Calculated properties

When Ru2GeSi (space group Fm-3m) is calculated with GGA-PBEsol, the formation energy is -0.49 eV/atom.
We ran r²SCAN+rVV10 on KAlTe$_{2}$ (space group C2/c) and found that its formation energy is -0.92 eV/atom.
When WTe$_{2}$ (tungsten ditelluride) (space group Pa$\bar{3}$) is calculated with r²SCAN+rVV10, the formation energy is 0.26 eV/atom. As measured, WTe2 (Pmn21) has a formation enthalpy of -38 kJ/mol (single crystal, 298.15 K, fluorine combustion calorimetry).
We ran r²SCAN+rVV10 on RhAsO (space group Pca2$_{1}$) and found that its formation energy is -0.98 eV/atom.
When ZnAlGaSe$_{4}$ (space group I$\bar{4}$) is calculated with r²SCAN, the formation energy is -0.88 eV/atom.
When BaThAt$_{6}$ (space group P2$_{1}$) is calculated with r²SCAN, the formation energy is -1.39 eV/atom.
When Na$_{2}$Ga$_{2}$Se$_{3}$Te (space group P3m1) is calculated with PBE+D3(BJ), the formation energy is -0.61 eV/atom.
When ErNiH$_{3}$ (space group Pm$\bar{3}$m) is calculated with r²SCAN, the formation energy is -0.49 eV/atom.
We ran r²SCAN on ScAu$_{2}$Si$_{2}$ (space group I4/mmm) and found that its formation energy is -0.40 eV/atom.
When Sr$_{2}$MnI$_{2}$F$_{4}$ (space group I4/mmm) is calculated with r²SCAN+rVV10, the formation energy is -2.97 eV/atom.
When LiZr3Fe8 (space group P-4m2) is calculated with r²SCAN, the formation energy is -0.07 eV/atom.
We ran GGA-PBE on NaZr$_{4}$S$_{8}$ (space group F$\bar{4}$3m) and found that its formation energy is -1.54 eV/atom.
When Co$_{2}$Cu$_{3}$ (space group R$\bar{3}$m) is calculated with GGA-PBEsol (remark: doubtful: it includes the strain energy of another functional's geometry), the formation energy is 0.14 eV/atom.
We ran r²SCAN+rVV10 on Ni2SbTe2 (space group P-3m1) and found that its formation energy is -0.08 eV/atom.
When Th3Mn2Co2Si4 (space group I4mm) is calculated with r²SCAN, the formation energy is -0.64 eV/atom.
When Gd2Mn2Cl (space group R-3m) is calculated with GGA-PBE, the formation energy is -0.61 eV/atom.